DFT results

Q: What does r²SCAN give for Ba8In2Sn (C2/m)?
A: The EFG tensor eigenvalue V$_{zz}$ for In is -8.04 ×10²¹ V/m², the In-site field-gradient asymmetry parameter is 0.60, the magnitude of the In quadrupole coupling constant is 150 MHz, the maximum indium nuclear quadrupole resonance (NQR) frequency is 24.3 MHz, the EFG tensor eigenvalue V$_{zz}$ for Sn is -8.01 ×10²¹ V/m² and the Sn-site field-gradient asymmetry parameter is 0.67.

Task: estimate the r2SCAN+rVV10 result for RbAgHgCl5 (C2/c).
Answer: EFG tensor eigenvalue V$_{zz}$ for Rb -3.61 ×10²¹ V/m², Rb-site field-gradient asymmetry parameter 0.96, magnitude of the Rb quadrupole coupling constant 11.6 MHz, maximum rubidium nuclear quadrupole resonance (NQR) frequency 6.65 MHz and EFG tensor eigenvalue V$_{zz}$ for Ag 7.89 ×10²¹ V/m²

Task: estimate the r²SCAN result for monoclinic Sr$_{2}$CaMoO$_{6}$ (C2/m).
Answer: EFG tensor eigenvalue V$_{zz}$ for Sr -5.02 ×10²¹ V/m², Sr-site field-gradient asymmetry parameter 0.64, magnitude of the Sr quadrupole coupling constant 37.0 MHz, maximum strontium nuclear quadrupole resonance (NQR) frequency 5.96 MHz, EFG tensor eigenvalue V$_{zz}$ for Ca -1.42 ×10²¹ V/m² and Ca-site field-gradient asymmetry parameter 0.07

Task: estimate the r2SCAN+rVV10 result for monoclinic Cs$_{2}$ZnPH (P2$_{1}$/m).
Answer: EFG tensor eigenvalue V$_{zz}$ for Zn 15.9 ×10²¹ V/m², Zn-site field-gradient asymmetry parameter 0.29, magnitude of the Zn quadrupole coupling constant 46.8 MHz, maximum zinc nuclear quadrupole resonance (NQR) frequency 13.8 MHz, EFG tensor eigenvalue V$_{zz}$ for P 2.37 ×10²¹ V/m² and P-site field-gradient asymmetry parameter 0.25

Q: What does r²SCAN give for tetragonal Sr$_{2}$Ca (I4/mmm)?
A: The EFG tensor eigenvalue V$_{zz}$ for Sr is -0.51 ×10²¹ V/m², the Sr-site field-gradient asymmetry parameter is 0.00, the magnitude of the Sr quadrupole coupling constant is 3.77 MHz, the maximum strontium nuclear quadrupole resonance (NQR) frequency is 0.629 MHz, the EFG tensor eigenvalue V$_{zz}$ for Ca is 0.18 ×10²¹ V/m² and the Ca-site field-gradient asymmetry parameter is 0.00.

Q: What does r²SCAN give for hexagonal Zr$_{2}$Rh$_{3}$Ge (P6$_{3}$/mmc)?
A: The EFG tensor eigenvalue V$_{zz}$ for Ge is -5.42 ×10²¹ V/m², the Ge-site field-gradient asymmetry parameter is 0.00, the magnitude of the Ge quadrupole coupling constant is 25.7 MHz and the maximum germanium nuclear quadrupole resonance (NQR) frequency is 4.28 MHz.

Q: What does r²SCAN give for TmMo6S8 (R-3)?
A: The EFG tensor eigenvalue V$_{zz}$ for Mo is 3.84 ×10²¹ V/m², the Mo-site field-gradient asymmetry parameter is 0.68, the magnitude of the Mo quadrupole coupling constant is 2.04 MHz and the maximum molybdenum nuclear quadrupole resonance (NQR) frequency is 0.570 MHz.

Task: estimate the r²SCAN result for Ti4SiN2 (Cmcm).
Answer: EFG tensor eigenvalue V$_{zz}$ for Si -0.68 ×10²¹ V/m², Si-site field-gradient asymmetry parameter 0.82, EFG tensor eigenvalue V$_{zz}$ for N -1.26 ×10²¹ V/m², N-site field-gradient asymmetry parameter 0.58, magnitude of the N quadrupole coupling constant 0.621 MHz and maximum nitrogen nuclear quadrupole resonance (NQR) frequency 0.556 MHz

Task: estimate the r2SCAN+rVV10 result for tetragonal Sr$_{8}$Sb$_{4}$OF$_{2}$ (I4/mmm).
Answer: EFG tensor eigenvalue V$_{zz}$ for O 4.77 ×10²¹ V/m², O-site field-gradient asymmetry parameter 0.00, magnitude of the O quadrupole coupling constant 2.95 MHz, maximum oxygen nuclear quadrupole resonance (NQR) frequency 0.885 MHz, EFG tensor eigenvalue V$_{zz}$ for F -2.81 ×10²¹ V/m² and F-site field-gradient asymmetry parameter 0.00

Q: What does r²SCAN give for Rb3(B12H12)Br (R-3m)?
A: The EFG tensor eigenvalue V$_{zz}$ for Rb is -3.04 ×10²¹ V/m², the Rb-site field-gradient asymmetry parameter is 0.21, the magnitude of the Rb quadrupole coupling constant is 9.81 MHz, the maximum rubidium nuclear quadrupole resonance (NQR) frequency is 4.94 MHz, the EFG tensor eigenvalue V$_{zz}$ for Br is -1.32 ×10²¹ V/m² and the Br-site field-gradient asymmetry parameter is 0.00.

Q: What does r²SCAN give for hexagonal Hf$_{2}$MnAl$_{3}$ (P6$_{3}$/mmc)?
A: The EFG tensor eigenvalue V$_{zz}$ for Hf is -2.06 ×10²¹ V/m², the Hf-site field-gradient asymmetry parameter is 0.95, the magnitude of the Hf quadrupole coupling constant is 168 MHz, the maximum hafnium nuclear quadrupole resonance (NQR) frequency is 32.5 MHz, the EFG tensor eigenvalue V$_{zz}$ for Mn is 0.90 ×10²¹ V/m² and the Mn-site field-gradient asymmetry parameter is 0.97.

Q: What does r²SCAN give for tetragonal Nb$_{4}$N$_{5}$ (I4/m)?
A: The EFG tensor eigenvalue V$_{zz}$ for Nb is 1.77 ×10²¹ V/m², the Nb-site field-gradient asymmetry parameter is 0.79, the magnitude of the Nb quadrupole coupling constant is 13.7 MHz and the maximum niobium nuclear quadrupole resonance (NQR) frequency is 2.16 MHz.

Task: estimate the r²SCAN result for monoclinic Sr$_{8}$Ag$_{2}$Al (Cm).
Answer: EFG tensor eigenvalue V$_{zz}$ for Ag 2.44 ×10²¹ V/m², Ag-site field-gradient asymmetry parameter 0.70, EFG tensor eigenvalue V$_{zz}$ for Al 1.46 ×10²¹ V/m², Al-site field-gradient asymmetry parameter 0.03, magnitude of the Al quadrupole coupling constant 5.19 MHz and maximum aluminum nuclear quadrupole resonance (NQR) frequency 1.56 MHz

Task: estimate the r²SCAN result for Mn3Fe2SiC (Cmcm).
Answer: EFG tensor eigenvalue V$_{zz}$ for Si -2.64 ×10²¹ V/m², Si-site field-gradient asymmetry parameter 0.76, EFG tensor eigenvalue V$_{zz}$ for C -0.77 ×10²¹ V/m² and C-site field-gradient asymmetry parameter 0.82

Q: What does r2SCAN+rVV10 give for Tl2AgPbBr5 (Cmc21)?
A: The EFG tensor eigenvalue V$_{zz}$ for Ag is 8.51 ×10²¹ V/m², the Ag-site field-gradient asymmetry parameter is 0.39, the EFG tensor eigenvalue V$_{zz}$ for Pb is 3.92 ×10²¹ V/m² and the Pb-site field-gradient asymmetry parameter is 0.20.

Task: estimate the r2SCAN+rVV10 result for tetragonal CsMnSb (P4/nmm).
Answer: EFG tensor eigenvalue V$_{zz}$ for Cs -0.56 ×10²¹ V/m², Cs-site field-gradient asymmetry parameter 0.00, magnitude of the Cs quadrupole coupling constant 0.046 MHz, maximum cesium nuclear quadrupole resonance (NQR) frequency 0.010 MHz, EFG tensor eigenvalue V$_{zz}$ for Mn 1.81 ×10²¹ V/m² and Mn-site field-gradient asymmetry parameter 0.00

Q: What does r2SCAN+rVV10 give for rhombohedral InSnCl$_{3}$ (R3c)?
A: The EFG tensor eigenvalue V$_{zz}$ for Cl is 9.24 ×10²¹ V/m², the Cl-site field-gradient asymmetry parameter is 0.33, the magnitude of the Cl quadrupole coupling constant is 18.3 MHz and the maximum chlorine nuclear quadrupole resonance (NQR) frequency is 9.29 MHz.

Task: estimate the r²SCAN result for tetragonal Ca$_{2}$RhPtN (P4/mmm).
Answer: EFG tensor eigenvalue V$_{zz}$ for Ca -3.18 ×10²¹ V/m², Ca-site field-gradient asymmetry parameter 0.50, magnitude of the Ca quadrupole coupling constant 3.14 MHz, maximum calcium nuclear quadrupole resonance (NQR) frequency 0.655 MHz, EFG tensor eigenvalue V$_{zz}$ for Rh -14.3 ×10²¹ V/m² and Rh-site field-gradient asymmetry parameter 0.00

Q: What does r2SCAN+rVV10 give for monoclinic CuCrTe$_{4}$ (P2/m)?
A: The EFG tensor eigenvalue V$_{zz}$ for Cu is 0.86 ×10²¹ V/m², the Cu-site field-gradient asymmetry parameter is 0.21, the magnitude of the Cu quadrupole coupling constant is 4.58 MHz, the maximum copper nuclear quadrupole resonance (NQR) frequency is 2.31 MHz, the EFG tensor eigenvalue V$_{zz}$ for Cr is 0.87 ×10²¹ V/m² and the Cr-site field-gradient asymmetry parameter is 0.34.

Q: What does r²SCAN give for C49 hafnium digermanide?
A: The EFG tensor eigenvalue V$_{zz}$ for Hf is -3.21 ×10²¹ V/m², the Hf-site field-gradient asymmetry parameter is 0.48, the magnitude of the Hf quadrupole coupling constant is 262 MHz and the maximum hafnium nuclear quadrupole resonance (NQR) frequency is 54.8 MHz.

Q: What does r²SCAN give for monoclinic BaBi(CO$_{3}$)$_{2}$ (C2/c)?
A: The EFG tensor eigenvalue V$_{zz}$ for Ba is 8.08 ×10²¹ V/m², the Ba-site field-gradient asymmetry parameter is 0.48, the magnitude of the Ba quadrupole coupling constant is 46.1 MHz, the maximum barium nuclear quadrupole resonance (NQR) frequency is 23.9 MHz, the EFG tensor eigenvalue V$_{zz}$ for Bi is -130 ×10²¹ V/m² and the Bi-site field-gradient asymmetry parameter is 0.16.

Q: What does r2SCAN+rVV10 give for Tl3Ac2SbTe6 (C2/m)?
A: The EFG tensor eigenvalue V$_{zz}$ for Ac is 6.93 ×10²¹ V/m², the Ac-site field-gradient asymmetry parameter is 0.21, the EFG tensor eigenvalue V$_{zz}$ for Sb is -4.32 ×10²¹ V/m², the Sb-site field-gradient asymmetry parameter is 0.45, the magnitude of the Sb quadrupole coupling constant is 56.7 MHz and the maximum antimony nuclear quadrupole resonance (NQR) frequency is 16.4 MHz.

Q: What does r²SCAN give for tetragonal Ca$_{8}$Sb$_{4}$H$_{2}$O (I4/mmm)?
A: The EFG tensor eigenvalue V$_{zz}$ for O is 3.62 ×10²¹ V/m², the O-site field-gradient asymmetry parameter is 0.00, the magnitude of the O quadrupole coupling constant is 2.24 MHz, the maximum oxygen nuclear quadrupole resonance (NQR) frequency is 0.672 MHz, the EFG tensor eigenvalue V$_{zz}$ for H is -0.008 ×10²¹ V/m² and the H-site field-gradient asymmetry parameter is 0.00.

Task: estimate the r²SCAN result for cubic strontium zirconate (Pm$\bar{3}$m).
Answer: EFG tensor eigenvalue V$_{zz}$ for Sr 0.00 ×10²¹ V/m², EFG tensor eigenvalue V$_{zz}$ for Zr 0.00 ×10²¹ V/m², EFG tensor eigenvalue V$_{zz}$ for O -2.34 ×10²¹ V/m², O-site field-gradient asymmetry parameter 0.00, magnitude of the O quadrupole coupling constant 1.45 MHz and maximum oxygen nuclear quadrupole resonance (NQR) frequency 0.435 MHz